DFT results

Crystal	Symmetry	Functional	Result
Na4AuBr2Cl	P2/m	PET-OMAD-S (machine-learned potential)	bulk elastic modulus 23 GPa
MgIn3Ga	P-1	r2SCAN	ΔEf -0.03 eV per atom
VFeIrZn	F-43m	r2SCAN	V 3d contribution to N(EF) in states per eV per V atom 0.59; Fe 3d contribution to N(EF) in states per eV per Fe atom 1.67; Ir 5d contribution to N(EF) in states per eV per Ir atom 0.58; Zn 3d contribution to N(EF) in states per eV per Zn atom 0.025
Ca2TiSnO6	Fm-3m	r2SCAN	volumetric mass density 4.644 g/cm^3; average nearest-neighbor distance ⟨dNN⟩ 2.109 Å; cell length a 7.884 Å; mean bond length between the Ca site and its 12 nearest neighbours 2.788 Å